With r2SCAN, we obtain for the (11-23) surface of hR24-WB3 (space group R-3m) a surface formation energy of 3.02 J m-2. Calculations on Na$_2$MgTe$_2$(141) surface (space group Ibam, No. 72) with r²SCAN+rVV10 yield a surface formation energy of 0.38 J m-2.